## monoclinic Pd6Au2Sb [C2/m, monoclinic]
r²SCAN results
DOS at the Fermi level (SOC included): 0.55 per eV per atom

## triclinic Eu2CuGe4O12 [P-1, triclinic]
r²SCAN results
effective density of states in the valence band at 300 K: 2.5e+20 cm^-3
energy offset ΔE to the next same-spin valence band: 0.23 eV
ΔE to VB top of opposite spin: 0.33 eV

## Cd3Be5S4Se4 [P3m1]
r²SCAN0 results
calculated minimum vertical band gap: 2.627 eV

## orthorhombic ordered PtSi0.5Sn0.5 [Fdd2, orthorhombic]
PBEsol results
enthalpy of formation: -0.6 eV atom⁻¹

## orthorhombic Fe3GeN [Cmcm, orthorhombic]
r²SCAN results
enthalpy of formation: 0.0 eV atom⁻¹

## rhombohedral ordered GeTe0.5Se0.5 [R3m, rhombohedral]
HSE06 + spin-orbit coupling results
Seebeck coefficient at zero doping and 300 K with 1/τ(E) ∝ DOS(E): -60 μV K⁻¹
Seebeck coefficient at zero doping and 600 K with 1/τ(E) ∝ DOS(E): 24 μV K⁻¹
Seebeck coefficient at zero doping and 900 K with 1/τ(E) ∝ DOS(E): 25 μV K⁻¹

## orthorhombic SrCaZnSb2 [Cmc2_1, orthorhombic]
r²SCAN+rVV10 results
enthalpy of formation: -1.0 eV atom⁻¹

## Rh2CdIn [P4/mmm]
PBEsol results
θ_D from elastic constants: 331.0 K

## ZrTi2N4 [Cmcm]
r²SCAN + spin-orbit coupling results
remark: The undoped crystal's own electrons and holes change the coefficient by 10 μV/K or more up to 10²¹ per cm³ at 300 K, up to 10²¹ at 600 K and up to 10²¹ at 900 K, and the second set's often at heavier doping and lower temperature too. Those values hang on the overlap, and on giving electrons and holes the same relaxation time. r2SCAN can close a real gap. HSE06 gives these bands no gap
intrinsic Seebeck coefficient along the a axis at 300 K: -20 μV K⁻¹
intrinsic Seebeck coefficient along the a axis at 600 K: -34 μV K⁻¹
intrinsic Seebeck coefficient along the a axis at 900 K: -42 μV K⁻¹
intrinsic S_bb(300 K): -3 μV K⁻¹
intrinsic S_bb(600 K): -2 μV K⁻¹
intrinsic S_bb(900 K): 5 μV K⁻¹

## Sr2Ag2ZrS5 [C2/m], holes
HSE06 + spin-orbit coupling results
maximum PF/τ at 300 K: 4.0 ×10¹⁰ W/(m K² s)
maximum PF/τ at 600 K: 9.7 ×10¹⁰ W/(m K² s)
maximum PF/τ at 900 K: 17 ×10¹⁰ W/(m K² s)

## orthorhombic Sr3As4 [Fdd2, orthorhombic], electron carriers
r²SCAN + spin-orbit coupling results
remark: The undoped crystal's own electrons and holes change the coefficient by 10 μV/K or more up to 10¹⁹ per cm³ at 900 K, and the second set's often at heavier doping and lower temperature too. Those values hang on the gap, and on giving electrons and holes the same relaxation time. r2SCAN usually makes a gap too narrow. HSE06 gives these bands a gap of 1.12 eV
thermopower at 300 K for a doping level of 1e+18 cm⁻³: -476 μV K⁻¹
thermopower at 300 K for a doping level of 1e+19 cm⁻³: -290 μV K⁻¹
thermopower at 300 K for a doping level of 1e+20 cm⁻³: -138 μV K⁻¹
thermopower at 300 K for a doping level of 1e+21 cm⁻³: -42 μV K⁻¹

## non-crystalline Fe8CoB
r²SCAN results
remark: a learned potential made the glass; this method failed its lab check
κ_lat at T = 300 K: 0.97 W/m-K

## film of SrPd2(100) [Fd-3m] on Cu2HgSiTe4(001) [I-42m]
r²SCAN+rVV10 results
remark: this method failed a lab check: work of separation
ideal work of separation: 1.67 J/m^2

## ScZr2Fe [Pnma]
r²SCAN results
Néel temperature: 132 K
molecular-field ordering temperature: 183 K
Curie–Weiss temperature: -179 K
total magnon bandwidth W_mag: 73 meV
highest magnon speed: 35 km s⁻¹

## cubic ordered Hf0.5Zr0.5Fe2 [F-43m, cubic]
r²SCAN results
bulk elastic modulus: 143 GPa

## orthorhombic Cs2PdS2 [Immm, orthorhombic]
PBEsol results
bulk elastic modulus: 34 GPa